{"formula": "Gd₃Y₂Pt₂Pb", "sg": "#121", "xc": "r2SCAN", "remark": "the magnetic order is undecided", "magnetic moment [μB/formula unit]": 23.83}
{"formula": "Zn2GaSbN4", "sg": "I-4", "xc": "PBEsol", "magnetic moment [μB/formula unit]": 0.00}
{"formula": "Mn₃O₄(OH)₂", "sg": "#12", "xc": "r2SCAN+U+rVV10", "magnetic moment [μB/formula unit]": 0.00}
{"formula": "BiInGe₃Te₅", "sg": "#160", "xc": "r2SCAN+rVV10", "magnetic moment [μB/formula unit]": 0.00}
{"formula": "CrTiO3(OH)", "sg": "Pmc21", "xc": "r2SCAN+U", "magnetic moment [μB/formula unit]": 0.00}
{"formula": "RbSnF3", "sg": "R3m", "xc": "rev-vdW-DF2", "magnetic moment [μB/formula unit]": 0.00}
{"formula": "CaLaCo4Ge4", "sg": "P4/mmm", "xc": "r2SCAN", "magnetic moment [μB/formula unit]": 0.00}
{"formula": "Gd₁₆Si₇O₃₆(AsO₄)", "sg": "#1", "xc": "r2SCAN", "remark": "the magnetic order is undecided", "magnetic moment [μB/formula unit]": 1.00}
{"formula": "RuSi₂BP₅", "sg": "#1", "xc": "PBE", "magnetic moment [μB/formula unit]": 0.00}
{"formula": "Mn₂P₂S₃Se₃", "sg": "#8", "xc": "rev-vdW-DF2", "magnetic moment [μB/formula unit]": 0.00}
{"formula": "Mn₂CoPt₂Ni", "sg": "#99", "xc": "r2SCAN+rVV10", "remark": "not the ground state", "magnetic moment [μB/formula unit]": 11.51}
{"formula": "Tl₂CeP₂S₇", "sg": "#14", "xc": "r2SCAN+rVV10", "magnetic moment [μB/formula unit]": 1.00}
{"formula": "Y₆GeTe₅", "sg": "#164", "xc": "r2SCAN+D4", "magnetic moment [μB/formula unit]": 0.00}
{"formula": "stannite-type Cu₂FeGeS₄", "xc": "r2SCAN", "remark": "other calculations of this phase find no net moment", "magnetic moment [μB/formula unit]": 4.00}
{"formula": "Pb₂(BO₃)F", "sg": "#156", "xc": "PBEsol", "magnetic moment [μB/formula unit]": 0.00}
{"formula": "Ca₂AuSi", "sg": "#12", "xc": "r2SCAN", "magnetic moment [μB/formula unit]": 0.00}